Crystal & Symmetry & Functional & Result \\
\hline
Ti2NbSnN & Cmcm & DFT-r2SCAN & bare conduction-electron plasma energy E$_p$ 3.43 eV; smallest eigenvalue of the unscreened plasma frequency tensor 3.03 eV; ħω of the lowest plasmon 16.36 eV; plasmonic figure of merit −ε′/ε″ at 633 nm 0.01; opaque-surface solar absorptance α$_{sol}$ 45 %; T$_{vis}$ of a 10 nm film 29 % \\
rhombohedral Ti$_3$N$_2$ & R$\bar{3}$c, rhombohedral & DFT-r2SCAN & bare conduction-electron plasma energy E$_p$ 2.93 eV; smallest eigenvalue of the unscreened plasma frequency tensor 2.67 eV; ħω of the lowest plasmon 13.44 eV; opaque-surface solar absorptance α$_{sol}$ 46 %; T$_{vis}$ of a 10 nm film 26 %; hyperbolic bandwidth 0.00 eV \\
LaCo2Si & P63/mmc & DFT-r2SCAN & bare conduction-electron plasma energy E$_p$ 4.15 eV; smallest eigenvalue of the unscreened plasma frequency tensor 3.88 eV; ħω of the lowest plasmon 13.78 eV; plasmonic figure of merit −ε′/ε″ at 633 nm 0.18; opaque-surface solar absorptance α$_{sol}$ 43 %; T$_{vis}$ of a 10 nm film 32 % \\
tetragonal Au$_3$CuSc$_2$ & P4mm, tetragonal & DFT-r2SCAN & bare conduction-electron plasma energy E$_p$ 4.32 eV; smallest eigenvalue of the unscreened plasma frequency tensor 3.47 eV; ħω of the lowest plasmon 11.66 eV; opaque-surface solar absorptance α$_{sol}$ 51 %; T$_{vis}$ of a 10 nm film 23 %; hyperbolic bandwidth 0.00 eV \\
cubic InCuNiMg & F$\bar{4}$3m, cubic & DFT-r2SCAN & bare conduction-electron plasma energy E$_p$ 7.27 eV; ħω of the lowest plasmon 13.11 eV; opaque-surface solar absorptance α$_{sol}$ 34 %; T$_{vis}$ of a 10 nm film 26 %; average interband ε₂ between 800 and 2500 nm 7.0 \\
LaAu & Cmcm & DFT-r2SCAN & bare conduction-electron plasma energy E$_p$ 4.14 eV; smallest eigenvalue of the unscreened plasma frequency tensor 3.97 eV; ħω of the lowest plasmon 11.88 eV; plasmonic figure of merit −ε′/ε″ at 633 nm 0.75; opaque-surface solar absorptance α$_{sol}$ 38 %; T$_{vis}$ of a 10 nm film 41 % \\
rhombohedral Pt$_2$Ba$_6$S & R$\bar{3}$, rhombohedral & DFT-r2SCAN & bare conduction-electron plasma energy E$_p$ 2.09 eV; smallest eigenvalue of the unscreened plasma frequency tensor 2.01 eV; ħω of the lowest plasmon 8.45 eV; plasmonic figure of merit −ε′/ε″ at 633 nm 0.18; opaque-surface solar absorptance α$_{sol}$ 61 %; T$_{vis}$ of a 10 nm film 71 % \\
orthorhombic CuPtZrHf & Amm2, orthorhombic & DFT-r2SCAN & bare conduction-electron plasma energy E$_p$ 3.29 eV; smallest eigenvalue of the unscreened plasma frequency tensor 2.65 eV; ħω of the lowest plasmon 14.51 eV; plasmonic figure of merit −ε′/ε″ at 633 nm 0.23; opaque-surface solar absorptance α$_{sol}$ 42 %; T$_{vis}$ of a 10 nm film 28 % \\
tetragonal RhRuLa$_2$B$_2$N$_2$ & P$\bar{4}$m2, tetragonal & DFT-r2SCAN & bare conduction-electron plasma energy E$_p$ 4.18 eV; smallest eigenvalue of the unscreened plasma frequency tensor 2.40 eV; ħω of the lowest plasmon 12.44 eV; opaque-surface solar absorptance α$_{sol}$ 49 %; T$_{vis}$ of a 10 nm film 34 %; hyperbolic bandwidth 0.00 eV \\
orthorhombic MoW$_5$ & Cmmm, orthorhombic & DFT-r2SCAN & bare conduction-electron plasma energy E$_p$ 7.27 eV; opaque-surface solar absorptance α$_{sol}$ 38 %; T$_{vis}$ of a 10 nm film 16 %; average interband ε₂ between 800 and 2500 nm 21 \\
KCaReH9 & Pnma & DFT-r2SCAN & bare conduction-electron plasma energy E$_p$ 1.04 eV; smallest eigenvalue of the unscreened plasma frequency tensor 0.60 eV; ħω of the lowest plasmon 0.52 eV; optical transparency window width ΔE above the plasmon 0.00 eV; opaque-surface solar absorptance α$_{sol}$ 79 %; T$_{vis}$ of a 10 nm film 73 % \\
tetragonal GaInMg$_5$ & P4/mmm, tetragonal & DFT-r2SCAN & bare conduction-electron plasma energy E$_p$ 6.28 eV; smallest eigenvalue of the unscreened plasma frequency tensor 6.18 eV; ħω of the lowest plasmon 11.61 eV; plasmonic figure of merit −ε′/ε″ at 633 nm 1.0; opaque-surface solar absorptance α$_{sol}$ 25 %; T$_{vis}$ of a 10 nm film 18 % \\
Ca2In3Ga2 & C2/m & DFT-r2SCAN & bare conduction-electron plasma energy E$_p$ 5.12 eV; smallest eigenvalue of the unscreened plasma frequency tensor 3.94 eV; ħω of the lowest plasmon 11.93 eV; plasmonic figure of merit −ε′/ε″ at 633 nm 0.53; opaque-surface solar absorptance α$_{sol}$ 32 %; T$_{vis}$ of a 10 nm film 19 % \\
hexagonal OsTc & P$\bar{6}$m2, hexagonal & DFT-r2SCAN & bare conduction-electron plasma energy E$_p$ 7.87 eV; smallest eigenvalue of the unscreened plasma frequency tensor 7.51 eV; ħω of the lowest plasmon 10.70 eV; opaque-surface solar absorptance α$_{sol}$ 34 %; T$_{vis}$ of a 10 nm film 12 %; hyperbolic bandwidth 0.00 eV \\
trigonal In$_2$Ta$_3$TiC$_2$ & P3m1, trigonal & DFT-r2SCAN & bare conduction-electron plasma energy E$_p$ 3.58 eV; smallest eigenvalue of the unscreened plasma frequency tensor 2.38 eV; ħω of the lowest plasmon 17.75 eV; opaque-surface solar absorptance α$_{sol}$ 48 %; T$_{vis}$ of a 10 nm film 27 %; hyperbolic bandwidth 0.00 eV \\
orthorhombic ZnAuTa$_2$ & Cmm2, orthorhombic & DFT-r2SCAN & bare conduction-electron plasma energy E$_p$ 5.38 eV; smallest eigenvalue of the unscreened plasma frequency tensor 4.49 eV; ħω of the lowest plasmon 16.24 eV; plasmonic figure of merit −ε′/ε″ at 633 nm 0.23; opaque-surface solar absorptance α$_{sol}$ 37 %; T$_{vis}$ of a 10 nm film 24 % \\
orthorhombic AgY$_3$ & Pnma, orthorhombic & DFT-r2SCAN & bare conduction-electron plasma energy E$_p$ 1.35 eV; ħω of the lowest plasmon 11.77 eV; plasmonic figure of merit −ε′/ε″ at 633 nm 0.17; opaque-surface solar absorptance α$_{sol}$ 44 %; T$_{vis}$ of a 10 nm film 26 %; hyperbolic bandwidth 0.00 eV \\
tetragonal Cu$_4$Ni$_2$Ca & I4/mmm, tetragonal & DFT-r2SCAN & bare conduction-electron plasma energy E$_p$ 4.12 eV; smallest eigenvalue of the unscreened plasma frequency tensor 3.54 eV; ħω of the lowest plasmon 8.22 eV; plasmonic figure of merit −ε′/ε″ at 633 nm 0.24; opaque-surface solar absorptance α$_{sol}$ 37 %; T$_{vis}$ of a 10 nm film 25 % \\
tetragonal Pt$_3$YAs & I4mm, tetragonal & DFT-r2SCAN & bare conduction-electron plasma energy E$_p$ 3.88 eV; ħω of the lowest plasmon 14.58 eV; plasmonic figure of merit −ε′/ε″ at 633 nm 0.21; opaque-surface solar absorptance α$_{sol}$ 45 %; T$_{vis}$ of a 10 nm film 28 %; hyperbolic bandwidth 0.00 eV \\
Pd6Bi2P & Fm-3m & DFT-r2SCAN & bare conduction-electron plasma energy E$_p$ 4.33 eV; ħω of the lowest plasmon 12.60 eV; plasmonic figure of merit −ε′/ε″ at 633 nm 0.13; opaque-surface solar absorptance α$_{sol}$ 37 %; T$_{vis}$ of a 10 nm film 20 %; average interband ε₂ between 800 and 2500 nm 48 \\
cubic Cu$_2$RhMg & F$\bar{4}$3m, cubic & DFT-r2SCAN & bare conduction-electron plasma energy E$_p$ 5.30 eV; ħω of the lowest plasmon 13.52 eV; plasmonic figure of merit −ε′/ε″ at 633 nm 0.47; opaque-surface solar absorptance α$_{sol}$ 37 %; T$_{vis}$ of a 10 nm film 29 %; average interband ε₂ between 800 and 2500 nm 31 \\
tetragonal MgLaSr$_2$ & P4mm, tetragonal & DFT-r2SCAN & bare conduction-electron plasma energy E$_p$ 1.78 eV; smallest eigenvalue of the unscreened plasma frequency tensor 0.80 eV; ħω of the lowest plasmon 9.05 eV; plasmonic figure of merit −ε′/ε″ at 633 nm 0.64; opaque-surface solar absorptance α$_{sol}$ 40 %; T$_{vis}$ of a 10 nm film 41 % \\
Mg2RuSi & P63/mmc & DFT-r2SCAN & bare conduction-electron plasma energy E$_p$ 5.32 eV; smallest eigenvalue of the unscreened plasma frequency tensor 3.07 eV; ħω of the lowest plasmon 3.64 eV; optical transparency window width ΔE above the plasmon 0.00 eV; plasmonic figure of merit −ε′/ε″ at 633 nm 0.39; opaque-surface solar absorptance α$_{sol}$ 46 % \\
orthorhombic CmCr$_2$B$_6$ & Immm, orthorhombic & DFT-r2SCAN & bare conduction-electron plasma energy E$_p$ 3.84 eV; smallest eigenvalue of the unscreened plasma frequency tensor 3.67 eV; ħω of the lowest plasmon 20.15 eV; opaque-surface solar absorptance α$_{sol}$ 45 %; T$_{vis}$ of a 10 nm film 28 %; hyperbolic bandwidth 0.00 eV \\
tetragonal Ga$_3$AgPt$_{12}$ & P4/mmm, tetragonal & DFT-r2SCAN & bare conduction-electron plasma energy E$_p$ 4.24 eV; smallest eigenvalue of the unscreened plasma frequency tensor 3.46 eV; ħω of the lowest plasmon 21.68 eV; plasmonic figure of merit −ε′/ε″ at 633 nm 0.09; opaque-surface solar absorptance α$_{sol}$ 36 %; T$_{vis}$ of a 10 nm film 15 % \\
tetragonal Sn$_2$AgLa$_5$ & I4/mmm, tetragonal & DFT-r2SCAN & bare conduction-electron plasma energy E$_p$ 3.27 eV; smallest eigenvalue of the unscreened plasma frequency tensor 2.74 eV; ħω of the lowest plasmon 10.94 eV; plasmonic figure of merit −ε′/ε″ at 633 nm 0.33; opaque-surface solar absorptance α$_{sol}$ 38 %; T$_{vis}$ of a 10 nm film 28 % \\
La3AcRu & C2/m & DFT-r2SCAN & bare conduction-electron plasma energy E$_p$ 2.26 eV; smallest eigenvalue of the unscreened plasma frequency tensor 2.13 eV; ħω of the lowest plasmon 10.44 eV; plasmonic figure of merit −ε′/ε″ at 633 nm 0.20; opaque-surface solar absorptance α$_{sol}$ 40 %; T$_{vis}$ of a 10 nm film 24 % \\
Mg7Ga & P-6m2 & DFT-r2SCAN & bare conduction-electron plasma energy E$_p$ 5.93 eV; smallest eigenvalue of the unscreened plasma frequency tensor 5.85 eV; ħω of the lowest plasmon 11.50 eV; plasmonic figure of merit −ε′/ε″ at 633 nm 2.3; opaque-surface solar absorptance α$_{sol}$ 13 %; T$_{vis}$ of a 10 nm film 19 % \\
tetragonal ScY$_2$LaO & P4/mmm, tetragonal & DFT-r2SCAN & bare conduction-electron plasma energy E$_p$ 2.50 eV; ħω of the lowest plasmon 8.18 eV; plasmonic figure of merit −ε′/ε″ at 633 nm 0.33; opaque-surface solar absorptance α$_{sol}$ 41 %; T$_{vis}$ of a 10 nm film 30 %; average interband ε₂ between 800 and 2500 nm 34 \\
tetragonal ZrMg$_4$ & I4/mmm, tetragonal & DFT-r2SCAN & bare conduction-electron plasma energy E$_p$ 4.77 eV; smallest eigenvalue of the unscreened plasma frequency tensor 3.30 eV; ħω of the lowest plasmon 12.42 eV; plasmonic figure of merit −ε′/ε″ at 633 nm 0.22; opaque-surface solar absorptance α$_{sol}$ 28 %; T$_{vis}$ of a 10 nm film 13 % \\
MgCoRhSi & F-43m & DFT-r2SCAN & bare conduction-electron plasma energy E$_p$ 4.33 eV; ħω of the lowest plasmon 18.94 eV; plasmonic figure of merit −ε′/ε″ at 633 nm 0.03; opaque-surface solar absorptance α$_{sol}$ 46 %; T$_{vis}$ of a 10 nm film 27 %; average interband ε₂ between 800 and 2500 nm 21 \\
tetragonal BiAu$_4$Mn & P4/mmm, tetragonal & DFT-r2SCAN & bare conduction-electron plasma energy E$_p$ 6.16 eV; smallest eigenvalue of the unscreened plasma frequency tensor 5.39 eV; ħω of the lowest plasmon 10.31 eV; plasmonic figure of merit −ε′/ε″ at 633 nm 0.64; opaque-surface solar absorptance α$_{sol}$ 30 %; T$_{vis}$ of a 10 nm film 24 % \\